## GaInAg<sub>2</sub>Sc<sub>4</sub> in #166
r²SCAN results
Sc 3d PDOS per atom integrated over occupied states: 1.8
occupied Sc 3d band center relative to the Fermi level: -1.80 eV
Ag 4d PDOS per atom integrated over occupied states: 9.7
occupied Ag 4d band center relative to the Fermi level: -5.34 eV
In 5s PDOS per atom integrated over occupied states: 1.3
occupied In 5s band center relative to the Fermi level: -6.09 eV

## Fe2Pd9Sb in P4/mmm
r²SCAN results
Fe 3d PDOS per atom integrated over occupied states: 6.3
occupied Fe 3d band center relative to the Fermi level: -4.20 eV
Pd 4d PDOS per atom integrated over occupied states: 9.3
occupied Pd 4d band center relative to the Fermi level: -2.94 eV
Sb 5s PDOS per atom integrated over occupied states: 1.6
occupied Sb 5s band center relative to the Fermi level: -9.94 eV

## C<sub>17</sub>H<sub>15</sub>BF<sub>2</sub>N<sub>2</sub>O<sub>2</sub> in #2
r2SCAN+rVV10 results
C 2p PDOS per atom integrated over occupied states: 2.8
carbon 2p band centre (filled states only, valence band top at zero): -5.23 eV
H 1s PDOS per atom integrated over occupied states: 0.7
hydrogen 1s band centre (filled states only, valence band top at zero): -6.08 eV
B 2p PDOS per atom integrated over occupied states: 1.0
boron 2p band centre (filled states only, valence band top at zero): -7.69 eV

## RhNi<sub>2</sub>Sb in #119
r²SCAN results
Ni 3d PDOS per atom integrated over occupied states: 8.9
occupied Ni 3d band center relative to the Fermi level: -1.68 eV
Rh 4d PDOS per atom integrated over occupied states: 8.5
occupied Rh 4d band center relative to the Fermi level: -2.94 eV
Sb 5s PDOS per atom integrated over occupied states: 1.5
occupied Sb 5s band center relative to the Fermi level: -11.12 eV

## Nb2V4Ga3C3 in C2/c
r²SCAN results
Ga 4p PDOS per atom integrated over occupied states: 2.3
occupied Ga 4p band center relative to the Fermi level: -3.52 eV
C 2p PDOS per atom integrated over occupied states: 3.2
occupied C 2p band center relative to the Fermi level: -4.70 eV

## (NH4)2Cu2P6O18·8H2O in P-1
r2SCAN+U+rVV10 results
P 3p PDOS per atom integrated over occupied states: 1.2
phosphorus 3p band centre (filled states only, valence band top at zero): -6.01 eV
O 2p PDOS per atom integrated over occupied states: 5.0
oxygen 2p band centre (filled states only, valence band top at zero): -3.54 eV

## Ga<sub>3</sub>Sr<sub>2</sub>Ba<sub>2</sub> in #12
r²SCAN results
Ba 5p PDOS per atom integrated over occupied states: 5.9
occupied Ba 5p band center relative to the Fermi level: -14.15 eV
Ga 4s PDOS per atom integrated over occupied states: 1.6
occupied Ga 4s band center relative to the Fermi level: -5.60 eV
Ga 4p PDOS per atom integrated over occupied states: 2.8
occupied Ga 4p band center relative to the Fermi level: -1.12 eV

## TiZrPb<sub>2</sub>O<sub>6</sub> in #9
r²SCAN results
Ti 3d PDOS per atom integrated over occupied states: 2.0
titanium 3d band centre (filled states only, valence band top at zero): -3.19 eV
O 2p PDOS per atom integrated over occupied states: 4.9
oxygen 2p band centre (filled states only, valence band top at zero): -2.38 eV

## V<sub>2</sub>GaBiO<sub>8</sub> in #164
r²SCAN results
Bi 6s PDOS per atom integrated over occupied states: 1.8
bismuth 6s band centre (filled states only, valence band top at zero): -8.29 eV
Bi 6p PDOS per atom integrated over occupied states: 1.1
bismuth 6p band centre (filled states only, valence band top at zero): -3.77 eV
Ga 4s PDOS per atom integrated over occupied states: 0.4
gallium 4s band centre (filled states only, valence band top at zero): -6.35 eV

## Cl6Hg2KLi in R-3, #148
r2SCAN+rVV10 results
K 3p PDOS per atom integrated over occupied states: 6.0
potassium 3p band centre (filled states only, valence band top at zero): -11.53 eV
Hg 5d PDOS per atom integrated over occupied states: 10
mercury 5d band centre (filled states only, valence band top at zero): -5.03 eV
Cl 3p PDOS per atom integrated over occupied states: 5.6
chlorine 3p band centre (filled states only, valence band top at zero): -1.51 eV

## NiCe<sub>3</sub>Ge<sub>2</sub> in #62
r²SCAN results
Ge 4s PDOS per atom integrated over occupied states: 1.3
occupied Ge 4s band center relative to the Fermi level: -8.19 eV
Ge 4p PDOS per atom integrated over occupied states: 3.0
occupied Ge 4p band center relative to the Fermi level: -1.97 eV

## Ir<sub>3</sub>CoY<sub>2</sub>P<sub>4</sub> in #115
r²SCAN results
P 3p PDOS per atom integrated over occupied states: 3.6
occupied P 3p band center relative to the Fermi level: -5.28 eV

## Heusler SnTiPd<sub>2</sub>
r²SCAN results
Sn 5p PDOS per atom integrated over occupied states: 3.1
occupied Sn 5p band center relative to the Fermi level: -3.78 eV

## Au8Ga in Immm
r²SCAN results
Au 5d PDOS per atom integrated over occupied states: 9.7
occupied Au 5d band center relative to the Fermi level: -4.52 eV
Ga 4s PDOS per atom integrated over occupied states: 1.5
occupied Ga 4s band center relative to the Fermi level: -6.55 eV
Ga 4p PDOS per atom integrated over occupied states: 2.4
occupied Ga 4p band center relative to the Fermi level: -4.48 eV

## Ga<sub>2</sub>InAu in #160
r²SCAN results
Ga 4s PDOS per atom integrated over occupied states: 1.3
occupied Ga 4s band center relative to the Fermi level: -5.98 eV
Ga 4p PDOS per atom integrated over occupied states: 2.0
occupied Ga 4p band center relative to the Fermi level: -3.73 eV

## RbCsC<sub>2</sub> in #62
r²SCAN results
Cs 5p PDOS per atom integrated over occupied states: 5.9
cesium 5p band centre (filled states only, valence band top at zero): -8.27 eV
Rb 4p PDOS per atom integrated over occupied states: 6.0
rubidium 4p band centre (filled states only, valence band top at zero): -10.41 eV
C 2p PDOS per atom integrated over occupied states: 3.3
carbon 2p band centre (filled states only, valence band top at zero): -1.13 eV